{"compound": "K2Pd3Te4", "space_group": "Fmmm", "method": "r2SCAN+rVV10+SOC", "unit cell volume (Z = 4) [Å³]": 1049}
{"compound": "WPtS4", "space_group": "R3m", "method": "PBE+D3(BJ)", "unit cell volume (hexagonal axes) [Å³]": 323.5, "number of atoms in the cell": 18}
{"compound": "WAsOF7", "space_group": "P1", "method": "r2SCAN+D4", "unit cell volume (10 atoms) [Å³]": 147.5}
{"compound": "Sr4In2Ga", "space_group": "R-3m", "method": "r2SCAN meta-GGA", "unit cell volume (hexagonal axes) [Å³]": 776.7, "number of atoms in the cell": 21}
{"compound": "ScNi2P2", "space_group": "P-3m1", "method": "r2SCAN meta-GGA", "unit cell volume (Z = 1) [Å³]": 71.60, "volume per atom [Å³]": 14.32}
{"compound": "B1 ScN", "method": "r2SCAN+rVV10", "unit cell volume (8 atoms) [Å³]": 91.21}
{"compound": "Ga3PAsSb", "space_group": "Cm", "method": "PBE+D3(BJ)", "unit cell volume (12 atoms) [Å³]": 287.8}
{"compound": "Be2SnGeP4", "space_group": "I-4", "method": "r2SCAN meta-GGA", "unit cell volume [Å³]": 298.9, "number of atoms in the cell": 16}